Simulation summary

| crystal | symmetry | system | method | remark | result |
|---|---|---|---|---|---|
| cubic Y2O3 | Ia-3 | Ca on Y's site next to a vacancy of O | DFT-HSE06 | - | μ_spin(q = +1) 0 μB; μ_spin(q = 0) 1 μB; μ_spin(q = -1) 0 μB |
| InGaZnO4 | P2/m | W on In's site next to interstitial H, an ordered alloy | DFT-HSE06 | - | μ_spin(q = +3) 1 μB; μ_spin(q = +2) 2 μB |
| wurtzite GaN | P63mc | Mn on Ga's site next to interstitial Ga | DFT-HSE06 | Mn_Ga–Ga_i(+1) has rearranged away from the named sites | μ_spin(q = +1) 4 μB |
| cassiterite (SnO2) | - | N_O center | DFT-HSE06 | N_O(+4) may not be converged; the host may rearrange around N_O(+4) | μ_spin(q = +4) 1 μB |